Task: estimate the SevenNet-l3i5 (machine-learned potential) result for YLa2MgN (P4/mmm).
Answer: cell volume V (5 atoms) 128.5 Å³ and volume per atom 25.71 Å³

Task: estimate the DFT (PBEsol) result for calcium squarate (CaC4O4) (I41/amd).
Answer: volume of the unit cell 484.8 Å³ and number of atoms in the cell 36

Q: What does DFT (PBEsol) give for Al3Cu (P-3m1)?
A: The cell volume V (Z = 1) is 59.31 Å³.

Q: What does r²SCAN+rVV10 give for La2PdAg2Bi4 (Cmcm)?
A: The volume of the conventional unit cell (36 atoms) is 950.4 Å³.

Task: estimate the DFT-LDA result for SiSn (P63/mmc).
Answer: unit cell volume 87.05 Å³ and number of formula units Z 2

Q: What does GFN1-xTB (tight binding) give for Al8P7As (P3m1)?
A: The volume of the conventional unit cell is 343.6 Å³ and the number of formula units Z is 1.

Q: What does r2SCAN meta-GGA give for Li2K2SiO4 (P-1)?
A: The cell volume (Z = 2) is 236.0 Å³.

Task: estimate the r2SCAN meta-GGA result for Sn5Li13 (P-3m1).
Answer: unit cell volume 323.6 Å³, number of atoms in the cell 18 and volume per atom 17.98 Å³

Q: What does r2SCAN meta-GGA give for Y3Tl5S12 (C2/m)?
A: The unit-cell volume is 1062 Å³, the number of atoms in the cell is 40 and the volume per atom is 26.55 Å³.

Task: estimate the r²SCAN+rVV10 result for La3N2 (Fddd).
Answer: volume of the unit cell 1782 Å³, number of formula units Z 16 and volume per atom 22.27 Å³

Task: estimate the r2SCAN meta-GGA result for Ta4ScC5 (R-3m).
Answer: unit-cell volume (hexagonal axes) 339.9 Å³ and number of formula units Z 3

Task: estimate the r²SCAN+U result for Ba3TiRe2O9 (Amm2).
Answer: cell volume (Z = 2) 391.5 Å³

Task: estimate the r2SCAN meta-GGA result for Ag3Ni (I4/mmm).
Answer: conventional cell volume (Z = 2) 124.2 Å³

Task: estimate the PET-OMAD-S (machine-learned potential) result for NbScSe3 (R-3).
Answer: cell volume V (hexagonal axes, 30 atoms) 647.6 Å³ and volume per atom 21.59 Å³

Q: What does HSE06 hybrid DFT give for NaBaPO4 (P3m1)?
A: The unit cell volume (14 atoms) is 199.2 Å³.

Task: estimate the AM05 result for nickel monophosphide (NiP) (P63/mmc).
Answer: volume of the unit cell (4 atoms) 48.36 Å³

Task: estimate the r²SCAN+rVV10 result for BeHgSe2 (P3).
Answer: unit cell volume 1721 Å³ and number of atoms in the cell 76

Q: What does PET-OMAD-S (machine-learned potential) give for AlIn5P6 (P3m1)?
A: The unit cell volume (12 atoms) is 294.4 Å³ and the volume per atom is 24.54 Å³.

Q: What does r2SCAN meta-GGA give for WRe (C2/m)?
A: The cell volume V (Z = 4) is 123.0 Å³.

Task: estimate the HSE06 hybrid DFT result for MgZnSi2As4 (I-4).
Answer: conventional cell volume 360.8 Å³ and number of formula units Z 2

Task: estimate the DFT (PBEsol) result for AuNi2PtSc4 (R-3m).
Answer: conventional cell volume (hexagonal axes) 402.8 Å³ and number of atoms in the cell 24

Q: What does DFT-LDA give for In2Mg3O6 (R3m)?
A: The cell volume (hexagonal axes, Z = 3) is 416.9 Å³.

Task: estimate the DFT (PBE) result for Ag5PS4Cl2 (Amm2).
Answer: cell volume V 531.6 Å³ and number of formula units Z 2

Task: estimate the HSE06 hybrid DFT result for Al2In2Sc3N7 (R-3m).
Answer: volume of the unit cell (hexagonal axes, 42 atoms) 451.5 Å³